Computed values

Formula & Space group & Case & Functional & Result \\
\hline
Ge2TeSe & R3m & electrons & HSE06+SOC & 300 K Seebeck coefficient when doped to 1e+18 carriers per cubic centimeter -461 uV/K; 300 K Seebeck coefficient when doped to 1e+19 carriers per cubic centimeter -271 uV/K; 300 K Seebeck coefficient when doped to 1e+20 carriers per cubic centimeter -109 uV/K; 300 K Seebeck coefficient when doped to 1e+21 carriers per cubic centimeter -28 uV/K \\
Ce$_2$YbPdPt$_2$Sn$_3$ & Amm2 & - & r²SCAN & mean Bader charge on cerium atoms 1.49 e; mean Bader charge on ytterbium atoms 1.45 e; mean Bader charge on palladium atoms -1.00 e; mean Bader charge on platinum atoms -1.58 e; mean Bader charge on tin atoms -0.09 e \\